HfZrO4 [Cmmm] / r2SCAN / cell volume (12 atoms) 151.7 Å³
AuAg9Bi2 [Cmmm] / r2SCAN / unit cell volume 466.0 Å³ / number of atoms in the cell 24
CrIrO4 [P-421m] / PBE / volume of the unit cell (Z = 2) 123.4 Å³
SrLaSiO3N [Pnma, orthorhombic] / r2SCAN / unit cell volume 381.1 Å³ / number of formula units Z 4 / volume per atom 13.61 Å³
ZrVN2 [P3m1, trigonal] / PBEsol / cell volume 121.3 Å³ / number of atoms in the cell 12
ScInN2 [R-3m, rhombohedral] / PBEsol / unit cell volume (hexagonal axes) 144.0 Å³ / number of atoms in the cell 12 / volume per atom 12.00 Å³
N-phase NaNbO3 / HSE06+D3 / volume of the conventional unit cell (hexagonal axes, Z = 6) 346.8 Å³
AsTaO4 [Pnc2, orthorhombic] / MACE-MPA-0+D3(BJ) (machine-learned potential) / unit-cell volume (Z = 2) 154.1 Å³
Ge-IV / LDA / unit cell volume 326.2 Å³ / number of atoms in the cell 16 / volume per atom 20.39 Å³
Ba2LaNbO6 [I4/m, tetragonal] / r2SCAN+D3(BJ)-ATM / unit-cell volume 321.3 Å³ / number of atoms in the cell 20 / volume per atom 16.06 Å³
pyrochlore Bi2Sn2O7 [Fd-3m] / HSE06 / cell volume V 1191 Å³ / number of formula units Z 8
RbSbOSe [Cc] / r2SCAN+rVV10 / conventional cell volume 454.1 Å³ / number of formula units Z 4
Ta3AsO10 [P1] / r2SCAN / unit cell volume 156.7 Å³ / number of formula units Z 1 / volume per atom 11.19 Å³
Cs5H4Br [C2/m, monoclinic] / PBEsol / volume of the unit cell (20 atoms) 685.1 Å³ / volume per atom 34.26 Å³
W3Ru2Si10 [C2/m, monoclinic] / PBEsol / volume of the conventional unit cell (30 atoms) 396.1 Å³
1T-PtS2 / r2SCAN+D3(BJ) / volume of the conventional unit cell (3 atoms) 55.49 Å³